Simulation summary

Crystal & Symmetry & Method & Result \\
\hline
La2GaNiO6 & R-3 & r²SCAN & conventional cell volume (hexagonal axes) 347.0 Å³; number of atoms in the cell 30 \\
monoclinic VTiTaC$_3$ (vanadium titanium tantalum carbide) & C2 & PET-OMat-S (machine-learned potential) & conventional cell volume 122.4 Å³; number of formula units Z 2 \\
rhombohedral Al$_9$O$_3$N$_7$ & R3m & r²SCAN & conventional cell volume (hexagonal axes, Z = 3) 572.9 Å³ \\
trigonal SrSc$_2$TiO$_6$ (strontium scandium titanium oxide) & P-3m1 & r²SCAN & conventional cell volume 129.8 Å³; number of atoms in the cell 10 \\
orthorhombic Rb$_4$Au$_4$Se$_2$TeS & Imm2 & r²SCAN & conventional cell volume (24 atoms) 808.3 Å³ \\
Yb3PbC & Pm-3m & r²SCAN+rVV10 & conventional cell volume 119.7 Å³; number of formula units Z 1 \\
orthorhombic Ba$_2$CuO$_3$ (barium copper oxide) & Immm & GGA-PBEsol & conventional cell volume 200.9 Å³; number of formula units Z 2 \\
rhombohedral Li$_7$NbO$_6$ (lithium niobium oxide) & R3 & PET-OMat-S+D3(BJ) (machine-learned potential) & conventional cell volume (hexagonal axes) 381.3 Å³; number of atoms in the cell 42 \\
hexagonal Y$_2$OTe$_2$ & P-6m2 & r²SCAN & conventional cell volume 139.0 Å³; number of formula units Z 1 \\
tetragonal Be$_{11}$C$_4$N$_2$ & I4/mmm & r²SCAN & conventional cell volume (34 atoms) 249.9 Å³; volume per atom 7.350 Å³ \\
gallium monophosphide & - & RPBE & conventional cell volume (Z = 4) 171.0 Å³ \\
tetragonal Ta$_6$GeTe$_2$ & I4/mmm & GGA-PBE & conventional cell volume (Z = 2) 374.9 Å³ \\
ScLuTa2O8 & P2 & GGA-PBE & conventional cell volume 149.0 Å³; number of formula units Z 1 \\
orthorhombic HoNiC$_2$ (holmium nickel carbide) & Amm2 & GGA-PBE & conventional cell volume (8 atoms) 96.48 Å³ \\
ZrMo2SiC4 & P3m1 & MACE-MPA-0 (machine-learned potential) & conventional cell volume (Z = 1) 102.9 Å³ \\
tetragonal SnGeTe$_2$ & P4/mmm & GGA-PBEsol & conventional cell volume 113.9 Å³; number of formula units Z 1 \\
Zr$_2$AlC MAX phase & P6$_3$/mmc & r²SCAN & conventional cell volume 139.1 Å³; number of atoms in the cell 8 \\
tetragonal Sr$_2$CoAuC (strontium cobalt gold carbide) & P4/mmm & GGA-PBEsol & conventional cell volume 104.7 Å³; number of formula units Z 1 \\
triclinic C$_{24}$H$_{16}$CoN$_{10}$Se$_2$ & P-1 & r²SCAN+rVV10 & conventional cell volume 581.9 Å³; number of formula units Z 1 \\
orthorhombic intermetallic Mg$_6$Hg$_4$Cd & Ibam & r²SCAN & conventional cell volume 944.2 Å³; number of formula units Z 4 \\
orthorhombic ZrSc$_2$Pt$_3$Pd$_3$In$_3$ & Imm2 & GAM & conventional cell volume (Z = 2) 441.3 Å³ \\
orthorhombic Ba$_2$CdSb$_2$ (barium cadmium antimonide) & Cmc2$_1$ & MACE-MPA-0 (machine-learned potential) & conventional cell volume (Z = 4) 784.3 Å³ \\
YC & Cmcm & r²SCAN+rVV10 & conventional cell volume 717.6 Å³; number of atoms in the cell 40 \\
tetragonal Ti$_2$ReO$_6$ (titanium rhenium oxide) & P4$_2$/mnm & r²SCAN & conventional cell volume (Z = 2) 190.3 Å³ \\